[r2SCAN] Zr-Pt-Au-Al compound Zr2PtAuAl2 (P-6m2): NN Au–Al separation = 2.56 Å, NN Pt–Al separation = 2.56 Å, NN Zr–Al separation = 2.98 Å
[r2SCAN] sodium copper neptunium selenide (Na2Cu2NpSe4) (C2/m): NN Cu–Se separation = 2.44 Å, NN Np–Se separation = 2.83 Å, NN Na–Se separation = 3.01 Å
[r2SCAN] ytterbium chromium carbide (Yb2Cr2C3) (C2/m): NN Cr–C separation = 1.85 Å, NN Yb–C separation = 2.45 Å
[r2SCAN] Bi3TaO7 (C2221): NN Ta–O separation = 1.92 Å, NN Bi–O separation = 2.22 Å
[r2SCAN+U+rVV10] cesium lithium molybdenum bromide (CsLiMoBr6) (C2): NN Mo–Br separation = 2.52 Å, NN Li–Br separation = 2.65 Å, NN Cs–Br separation = 3.54 Å
[r2SCAN] V-Sn compound V3Sn (Cmcm): shortest V–V distance = 2.46 Å, NN V–Sn separation = 2.75 Å
[r2SCAN] Zr-In compound Zr5In6 (Immm): shortest In–In distance = 2.90 Å, NN Zr–In separation = 2.96 Å
[r2SCAN+rVV10] rubidium silver strontium iodide (Rb2AgSrI5) (Cmc2_1): NN Ag–I separation = 2.78 Å, NN Sr–I separation = 3.23 Å, NN Rb–I separation = 3.58 Å
[r2SCAN] calcium iridium palladium silicide (Ca2IrPd3Si4) (P-4m2): NN Ir–Si separation = 2.43 Å, NN Pd–Si separation = 2.43 Å, NN Ca–Pd separation = 3.11 Å
[r2SCAN] La6N2Se3S (C2/m): NN La–N separation = 2.68 Å, NN La–S separation = 2.87 Å, NN La–Se separation = 2.98 Å
[r2SCAN+rVV10] NaBrCl3 (P1): shortest Cl–Cl distance = 2.08 Å, NN Br–Cl separation = 2.22 Å, NN Na–Cl separation = 2.72 Å
[r2SCAN+rVV10] C32H28N6NiO4 (P-1): NN H–C separation = 1.08 Å, NN N–O separation = 1.26 Å, NN N–C separation = 1.32 Å, shortest C–C distance = 1.39 Å, NN N–Ni separation = 2.04 Å